1. Hf2Ta3MoC6 (space group P-3m1): LDA (remark: doubtful: it includes the strain energy of another functional's geometry) ΔE_f -0.68 eV/atom
2. CuO (copper monoxide) (space group I4₁/acd): r²SCAN+U (remark: not an altermagnet) current spin polarization along the optimal direction 0.00 %, largest altermagnetic splitting between spin-up and spin-down bands 0.00 eV, mean altermagnetic band splitting 0.000 eV
3. auerbakhite (Tl₂MnAs₂S₅): r2SCAN modulus of the Mn atomic spin moment with SO coupling 4.33 μB
4. LaBiCu₂O₂Te₂ (space group P4mm): r2SCAN average high-frequency dielectric constant ε_∞ 13.69
5. NaBiSnCl₆ (space group P3̄1c), 119Sn Mössbauer spectrum: r²SCAN+rVV10 tin isomer shift referenced to SnO₂ or CaSnO₃ 4.34 mm/s, QS(Sn) -0.07 mm/s, EFG tensor eigenvalue V_zz for Sn 0.84 ×10²¹ V/m², η_Q(Sn) 0.00
6. Na₃Mg₂P₅O₁₆ (space group P2/c): r²SCAN shifted to the HSE06 gap direct absorption onset at α = 1 μm⁻¹ 7.75 eV, calculated absorption onset energy minus bandgap 0.99 eV, direct absorption onset at α = 10 μm⁻¹ 9.17 eV, α_direct at λ = 589 nm 0.00 per μm, ideal PCE at 0.5 μm absorber thickness (direct transitions only) 0.0 %
7. Y₂CoRhAl (space group Imm2): r2SCAN ⟨V_Bader⟩(Y) 16.0 Å3, ⟨V_Bader⟩(Co) 23.6 Å3, ⟨V_Bader⟩(Rh) 28.2 Å3, ⟨V_Bader⟩(Al) 13.3 Å3
8. Hf2Nb3AlGeSi2 (space group Pnma): r2SCAN bulk modulus K 170 GPa